Computed values

Formula; Symmetry; Method; Volume [Å³ per atom]
Ru₂GeSi; P2₁, No. 4; PET-OMAD-S+D3(BJ) (machine-learned potential); 13.0
GaTi₂SiN₅; P2₁/c, No. 14; DFT-r2SCAN; 11.3